- YSc5In3 (P63/mcm): r²SCAN log moment slope with log volume 0.19, hydrostatic bulk modulus 66.3 GPa
- Y₉In₃O₂ (#164): r²SCAN log moment slope with log volume 0.77, hydrostatic bulk modulus 71.4 GPa
- Cr₂Rh₃ (#139): r²SCAN log moment slope with log volume 1.54, hydrostatic bulk modulus 200 GPa
- VNiGe (#62): r²SCAN log moment slope with log volume 1.97, hydrostatic bulk modulus 155 GPa
- Sc₄Co₃Cu (#123): r²SCAN log moment slope with log volume 1.79, hydrostatic bulk modulus 98.9 GPa
- Mn2VSe4 (C2/m): r²SCAN log moment slope with log volume 0.26, hydrostatic bulk modulus 67.7 GPa
- Ba₃YPd₂O₉ (#194): r²SCAN log moment slope with log volume 0.20, hydrostatic bulk modulus 118 GPa
- Fe₅Ga (#12): r²SCAN log moment slope with log volume 0.70, hydrostatic bulk modulus 162 GPa
- LaCoSi (#129): r²SCAN+rVV10 log moment slope with log volume 0.77, hydrostatic bulk modulus 51.7 GPa
- AgBi₂RuO₈ (#65): r²SCAN log moment slope with log volume 0.85, hydrostatic bulk modulus 144 GPa
- Cr2RuRh (Pmmn): r²SCAN log moment slope with log volume 1.52, hydrostatic bulk modulus 196 GPa
- TaCoRuZn (#216): r²SCAN log moment slope with log volume 15.6, hydrostatic bulk modulus 219 GPa